Simulation summary

We ran r2SCAN on BaB4S7 (Pmn21, orthorhombic) and found that its magnetic moment is 0.00 μB/formula unit.
When Ti3In2MnO9 (C2/m, monoclinic) is calculated with PBE+U (remark: another spin order may be lower), the magnetic moment is 5.00 μB/formula unit.
When Ag2AuF6 (C2/c, monoclinic) is calculated with r2SCAN, the magnetic moment is 0.00 μB/formula unit.
When CsYHgSe3 (Cmcm, orthorhombic) is calculated with r²SCAN+rVV10, the magnetic moment is 0.00 μB/formula unit.
When NaFe2I2Br6 (P-1, triclinic) is calculated with r²SCAN+U+rVV10, the magnetic moment is 0.00 μB/formula unit.
We ran r2SCAN on Ag2GaTe3 (Imm2, orthorhombic) and found that its magnetic moment is 0.00 μB/formula unit.
We ran r²SCAN+rVV10 on La5Ge2C2 (Pbam) and found that its magnetic moment is 0.00 μB/formula unit.
When Sc2FeRu (P4/mmm, tetragonal) is calculated with PBEsol+SOC (remark: another spin order may be lower), the magnetic moment is 1.15 μB/formula unit.
We ran PBEsol on Cr3SiB4 (Pmmm, orthorhombic) and found that its magnetic moment is 0.00 μB/formula unit.
When Rb3CrH6 (Fm-3m, cubic) is calculated with r2SCAN (remark: other calculations of this phase find no net moment), the magnetic moment is 3.0 μB/formula unit.
We ran r2SCAN on CoTiVO4 (Imma, orthorhombic) and found that its magnetic moment is 0.00 μB/formula unit.
We ran r2SCAN on GaNbO3 (R-3) and found that its magnetic moment is 0.00 μB/formula unit.
When InHf4N3 (P63/mmc, hexagonal) is calculated with r2SCAN, the magnetic moment is 0.00 μB/formula unit.
When CrMnSi2 (P21, monoclinic) is calculated with r2SCAN, the magnetic moment is 2.99 μB/formula unit.
We ran r2SCAN on NaCuPu2O8 (P-1) and found that its magnetic moment is 0.00 μB/formula unit.
When Sm2CrNiSi4 (Pmmn) is calculated with r2SCAN (remark: 4f moments left out), the magnetic moment is 0.00 μB/formula unit.
When CaAg2Zn3 (P6/mmm, hexagonal) is calculated with r2SCAN, the magnetic moment is 0.00 μB/formula unit.
We ran r²SCANh on orthoferrite SmFeO3 (Pnma, orthorhombic) (remark: in its own antiferromagnetic order; 4f moments left out) and found that its magnetic moment is 0.00 μB/formula unit.
We ran r2SCAN on NiMoN2 (P63/mmc, hexagonal) and found that its magnetic moment is 0.00 μB/formula unit.
We ran r²SCANh on Ag4MnIr3(SO4)8 (P-1, triclinic) (remark: the magnetic order is undecided) and found that its magnetic moment is 4.00 μB/formula unit.
When Ti4Zn3Hg (I4/mmm) is calculated with LDA, the magnetic moment is 0.00 μB/formula unit.
When BeAs2 (C2/c, monoclinic) is calculated with r²SCAN+rVV10, the magnetic moment is 0.00 μB/formula unit.
When Mg5(OH)10·18H2O (P1) is calculated with r2SCAN, the magnetic moment is 0.00 μB/formula unit.
We ran r2SCAN on LaMnAl (P4/nmm) and found that its magnetic moment is 0.00 μB/formula unit.
When uzonite (tetraarsenic pentasulfide) is calculated with r²SCAN+D4, the magnetic moment is 0.00 μB/formula unit.
We ran r2SCAN on Nb3Co2NiSi3 (Pnma, orthorhombic) (remark: the magnetic order is undecided) and found that its magnetic moment is 0.51 μB/formula unit.
We ran r2SCAN on BaCo2Al6Si3 (P6/mmm, hexagonal) and found that its magnetic moment is 0.00 μB/formula unit.
When Gd3O4 (P-31m, trigonal) is calculated with r2SCAN, the magnetic moment is 0.00 μB/formula unit.
We ran r²SCAN+rVV10 on SrCaSb (Pnma, orthorhombic) and found that its magnetic moment is 1.00 μB/formula unit.
When Ni8Sn (I4/mmm, tetragonal) is calculated with r2SCAN, the magnetic moment is 4.20 μB/formula unit.
We ran PBEsol on NiCu (P4/nmm) and found that its magnetic moment is 0.32 μB/formula unit.
When Hg2GeO4 (Fddd) is calculated with r2SCAN, the magnetic moment is 0.00 μB/formula unit.